First-principles data

With r²SCAN, we obtain for Mg$_3$Ni [#136] a plasma energy of 4.13 eV, a v$_F$,rms of 4.79 ×10⁵ m/s, a λ × ρ$_0$ of 15.3 ×10⁻¹⁶ Ω m², a lowest free-carrier plasma energy of 3.79 eV, a maximum plasma frequency of 4.29 eV and a ρ × λ (best axis) of 14.1 ×10⁻¹⁶ Ω m².
Calculations on ZrV4Mn5 [P4/mmm] with r²SCAN yield a plasma energy of 3.89 eV, a v$_F$,rms of 3.47 ×10⁵ m/s, a λ × ρ$_0$ of 14.0 ×10⁻¹⁶ Ω m², a lowest free-carrier plasma energy of 1.44 eV, a maximum plasma frequency of 4.66 eV and a ρ × λ (best axis) of 9.94 ×10⁻¹⁶ Ω m².
Calculations on MgRuSi$_4$ [#140] with r²SCAN yield a plasma energy of 3.29 eV, a v$_F$,rms of 7.30 ×10⁵ m/s, a λ × ρ$_0$ of 35.2 ×10⁻¹⁶ Ω m², a lowest free-carrier plasma energy of 1.50 eV, a maximum plasma frequency of 5.29 eV and a ρ × λ (best axis) of 14.8 ×10⁻¹⁶ Ω m².
With r²SCAN, we obtain for ZrNi$_4$Al$_8$ [#139] a plasma energy of 3.92 eV, a v$_F$,rms of 4.23 ×10⁵ m/s, a λ × ρ$_0$ of 15.0 ×10⁻¹⁶ Ω m², a lowest free-carrier plasma energy of 3.83 eV, a maximum plasma frequency of 4.10 eV and a ρ × λ (best axis) of 13.1 ×10⁻¹⁶ Ω m².
With r²SCAN, we obtain for La3PdGa3Ge2 [P-62m] a plasma energy of 2.89 eV, a v$_F$,rms of 4.31 ×10⁵ m/s, a λ × ρ$_0$ of 26.7 ×10⁻¹⁶ Ω m², a lowest free-carrier plasma energy of 2.78 eV, a maximum plasma frequency of 3.09 eV and a ρ × λ (best axis) of 21.3 ×10⁻¹⁶ Ω m².
Calculations on CaZn$_3$Al$_2$ [#191] with r²SCAN yield a plasma energy of 5.51 eV, a v$_F$,rms of 8.36 ×10⁵ m/s, a λ × ρ$_0$ of 14.4 ×10⁻¹⁶ Ω m², a lowest free-carrier plasma energy of 5.30 eV, a maximum plasma frequency of 5.90 eV and a ρ × λ (best axis) of 13.3 ×10⁻¹⁶ Ω m².
Calculations on La3Ga5 [Cmcm] with r²SCAN yield a plasma energy of 2.00 eV, a v$_F$,rms of 2.65 ×10⁵ m/s, a λ × ρ$_0$ of 35.2 ×10⁻¹⁶ Ω m², a lowest free-carrier plasma energy of 1.61 eV, a maximum plasma frequency of 2.21 eV and a ρ × λ (best axis) of 29.9 ×10⁻¹⁶ Ω m².
Calculations on LaYSc2Se4 [P2/m] with r²SCAN yield a plasma energy of 5.07 eV, a v$_F$,rms of 6.21 ×10⁵ m/s, a λ × ρ$_0$ of 12.6 ×10⁻¹⁶ Ω m², a lowest free-carrier plasma energy of 4.94 eV, a maximum plasma frequency of 5.22 eV and a ρ × λ (best axis) of 12.0 ×10⁻¹⁶ Ω m².
Calculations on Hf2ZrNiPd3As4 [Pm] with r²SCAN yield a plasma energy of 0.97 eV, a v$_F$,rms of 2.75 ×10⁵ m/s, a λ × ρ$_0$ of 153 ×10⁻¹⁶ Ω m², a lowest free-carrier plasma energy of 0.71 eV, a maximum plasma frequency of 1.10 eV and a ρ × λ (best axis) of 105 ×10⁻¹⁶ Ω m².
With r2SCAN+rVV10, we obtain for SrPdPtBi$_2$ [#11] a plasma energy of 3.68 eV, a v$_F$,rms of 5.41 ×10⁵ m/s, a λ × ρ$_0$ of 21.0 ×10⁻¹⁶ Ω m², a lowest free-carrier plasma energy of 2.32 eV, a maximum plasma frequency of 4.28 eV and a ρ × λ (best axis) of 16.2 ×10⁻¹⁶ Ω m².
With r²SCAN, we obtain for SrMg6Sn6 [Immm] a plasma energy of 3.85 eV, a v$_F$,rms of 5.67 ×10⁵ m/s, a λ × ρ$_0$ of 20.5 ×10⁻¹⁶ Ω m², a lowest free-carrier plasma energy of 3.10 eV, a maximum plasma frequency of 4.65 eV and a ρ × λ (best axis) of 14.6 ×10⁻¹⁶ Ω m².
With r²SCAN, we obtain for WNi$_9$Ga$_2$ [#123] a plasma energy of 2.24 eV, a v$_F$,rms of 3.14 ×10⁵ m/s, a λ × ρ$_0$ of 34.4 ×10⁻¹⁶ Ω m², a lowest free-carrier plasma energy of 1.74 eV, a maximum plasma frequency of 2.46 eV and a ρ × λ (best axis) of 28.5 ×10⁻¹⁶ Ω m².
Calculations on Y$_7$Pd$_3$ [#186] with r²SCAN yield a plasma energy of 1.23 eV, a v$_F$,rms of 1.18 ×10⁵ m/s, a λ × ρ$_0$ of 41.9 ×10⁻¹⁶ Ω m², a lowest free-carrier plasma energy of 1.22 eV, a maximum plasma frequency of 1.23 eV and a ρ × λ (best axis) of 41.9 ×10⁻¹⁶ Ω m².
Calculations on Ba$_5$RhBi$_2$ [#55] with r2SCAN+rVV10 yield a plasma energy of 1.42 eV, a v$_F$,rms of 3.99 ×10⁵ m/s, a λ × ρ$_0$ of 99.5 ×10⁻¹⁶ Ω m², a lowest free-carrier plasma energy of 0.35 eV, a maximum plasma frequency of 2.04 eV and a ρ × λ (best axis) of 47.4 ×10⁻¹⁶ Ω m².
Calculations on Zr$_3$Au$_4$Zn$_2$ [#12] with r²SCAN yield a plasma energy of 3.78 eV, a v$_F$,rms of 5.37 ×10⁵ m/s, a λ × ρ$_0$ of 20.2 ×10⁻¹⁶ Ω m², a lowest free-carrier plasma energy of 3.22 eV, a maximum plasma frequency of 4.53 eV and a ρ × λ (best axis) of 14.2 ×10⁻¹⁶ Ω m².
Calculations on Sc$_3$CBi [#221] with r²SCAN yield a plasma energy of 4.16 eV, a v$_F$,rms of 4.44 ×10⁵ m/s and a λ × ρ$_0$ of 13.0 ×10⁻¹⁶ Ω m².
With r²SCAN, we obtain for HfPd2Au6 [C2/m] a plasma energy of 4.54 eV, a v$_F$,rms of 6.68 ×10⁵ m/s, a λ × ρ$_0$ of 17.2 ×10⁻¹⁶ Ω m², a lowest free-carrier plasma energy of 4.38 eV, a maximum plasma frequency of 4.83 eV and a ρ × λ (best axis) of 15.5 ×10⁻¹⁶ Ω m².
Calculations on ScW$_2$Al$_4$ [#139] with r²SCAN yield a plasma energy of 3.91 eV, a v$_F$,rms of 4.91 ×10⁵ m/s, a λ × ρ$_0$ of 16.6 ×10⁻¹⁶ Ω m², a lowest free-carrier plasma energy of 3.22 eV, a maximum plasma frequency of 4.21 eV and a ρ × λ (best axis) of 14.0 ×10⁻¹⁶ Ω m².
Calculations on LaCuAl [#189] with r²SCAN yield a plasma energy of 2.36 eV, a v$_F$,rms of 2.88 ×10⁵ m/s, a λ × ρ$_0$ of 28.8 ×10⁻¹⁶ Ω m², a lowest free-carrier plasma energy of 1.92 eV, a maximum plasma frequency of 3.05 eV and a ρ × λ (best axis) of 16.4 ×10⁻¹⁶ Ω m².
Calculations on Ti4CoZn [P4/mmm] with r²SCAN yield a plasma energy of 3.18 eV, a v$_F$,rms of 3.33 ×10⁵ m/s, a λ × ρ$_0$ of 17.0 ×10⁻¹⁶ Ω m², a lowest free-carrier plasma energy of 1.51 eV, a maximum plasma frequency of 3.74 eV and a ρ × λ (best axis) of 12.1 ×10⁻¹⁶ Ω m².
With r²SCAN, we obtain for Sr3Ag2Ge4 [C2/m] a plasma energy of 2.94 eV, a v$_F$,rms of 4.41 ×10⁵ m/s, a λ × ρ$_0$ of 27.6 ×10⁻¹⁶ Ω m², a lowest free-carrier plasma energy of 1.74 eV, a maximum plasma frequency of 3.80 eV and a ρ × λ (best axis) of 17.2 ×10⁻¹⁶ Ω m².
With r²SCAN, we obtain for MoFeSi [#62] a plasma energy of 2.02 eV, a v$_F$,rms of 1.98 ×10⁵ m/s, a λ × ρ$_0$ of 25.4 ×10⁻¹⁶ Ω m², a lowest free-carrier plasma energy of 1.28 eV, a maximum plasma frequency of 2.65 eV and a ρ × λ (best axis) of 15.1 ×10⁻¹⁶ Ω m².
Calculations on Pt2AlSi [P21/m] with r²SCAN yield a plasma energy of 6.42 eV, a v$_F$,rms of 9.21 ×10⁵ m/s, a λ × ρ$_0$ of 11.7 ×10⁻¹⁶ Ω m², a lowest free-carrier plasma energy of 5.37 eV, a maximum plasma frequency of 7.49 eV and a ρ × λ (best axis) of 8.42 ×10⁻¹⁶ Ω m².
Calculations on Y$_3$MoB$_7$ [#63] with r²SCAN yield a plasma energy of 1.56 eV, a v$_F$,rms of 2.69 ×10⁵ m/s, a λ × ρ$_0$ of 59.4 ×10⁻¹⁶ Ω m², a lowest free-carrier plasma energy of 1.36 eV, a maximum plasma frequency of 1.82 eV and a ρ × λ (best axis) of 44.9 ×10⁻¹⁶ Ω m².
With r²SCAN, we obtain for Ca$_2$Ni$_2$GeSi [#99] a plasma energy of 4.20 eV, a v$_F$,rms of 4.31 ×10⁵ m/s, a λ × ρ$_0$ of 12.5 ×10⁻¹⁶ Ω m², a lowest free-carrier plasma energy of 2.79 eV, a maximum plasma frequency of 4.75 eV and a ρ × λ (best axis) of 9.71 ×10⁻¹⁶ Ω m².
With r²SCAN, we obtain for TaV2AuN [P4/mmm] a plasma energy of 3.14 eV, a v$_F$,rms of 3.13 ×10⁵ m/s, a λ × ρ$_0$ of 16.7 ×10⁻¹⁶ Ω m², a lowest free-carrier plasma energy of 2.73 eV, a maximum plasma frequency of 3.33 eV and a ρ × λ (best axis) of 15.1 ×10⁻¹⁶ Ω m².
Calculations on AgIn$_4$SnS$_8$ [#160] with r²SCAN yield a plasma energy of 2.04 eV, a v$_F$,rms of 4.39 ×10⁵ m/s, a λ × ρ$_0$ of 53.9 ×10⁻¹⁶ Ω m², a lowest free-carrier plasma energy of 1.84 eV, a maximum plasma frequency of 2.14 eV and a ρ × λ (best axis) of 47.9 ×10⁻¹⁶ Ω m².
With r²SCAN, we obtain for RuB [P-6m2] a plasma energy of 5.97 eV, a v$_F$,rms of 7.37 ×10⁵ m/s, a λ × ρ$_0$ of 10.3 ×10⁻¹⁶ Ω m², a lowest free-carrier plasma energy of 3.78 eV, a maximum plasma frequency of 6.81 eV and a ρ × λ (best axis) of 8.01 ×10⁻¹⁶ Ω m².
Calculations on ZrMoSi [#59] with r²SCAN yield a plasma energy of 3.81 eV, a v$_F$,rms of 4.34 ×10⁵ m/s, a λ × ρ$_0$ of 15.5 ×10⁻¹⁶ Ω m², a lowest free-carrier plasma energy of 2.56 eV, a maximum plasma frequency of 4.33 eV and a ρ × λ (best axis) of 12.0 ×10⁻¹⁶ Ω m².
Calculations on BaLaMg$_2$Rh [#123] with r²SCAN yield a plasma energy of 3.82 eV, a v$_F$,rms of 5.28 ×10⁵ m/s, a λ × ρ$_0$ of 18.1 ×10⁻¹⁶ Ω m², a lowest free-carrier plasma energy of 3.65 eV, a maximum plasma frequency of 4.13 eV and a ρ × λ (best axis) of 15.4 ×10⁻¹⁶ Ω m².
With r2SCAN+rVV10, we obtain for Y$_6$BiSe$_4$ [#63] a plasma energy of 2.19 eV, a v$_F$,rms of 2.98 ×10⁵ m/s, a λ × ρ$_0$ of 32.9 ×10⁻¹⁶ Ω m², a lowest free-carrier plasma energy of 1.92 eV, a maximum plasma frequency of 2.34 eV and a ρ × λ (best axis) of 29.4 ×10⁻¹⁶ Ω m².
Calculations on Cu2PtAl [F-43m] with r²SCAN yield a plasma energy of 8.38 eV, a v$_F$,rms of 10.8 ×10⁵ m/s and a λ × ρ$_0$ of 7.56 ×10⁻¹⁶ Ω m².